First-principles data

Compound, Symmetry, Functional, Result
Gd2Pt, #62, DFT-r2SCAN, imaginary part of the interband dielectric function at 0.5 eV 45; imaginary part of the interband dielectric function at 0.75 eV 32; imaginary part of the interband dielectric function at 1 eV 25; imaginary part of the interband dielectric function at 1.25 eV 25; imaginary part of the interband dielectric function at 1.5 eV 24; imaginary part of the interband dielectric function at 2 eV 15
gadolinium pyrogermanate, #1, DFT-r2SCAN, E_form -2.77 eV/atom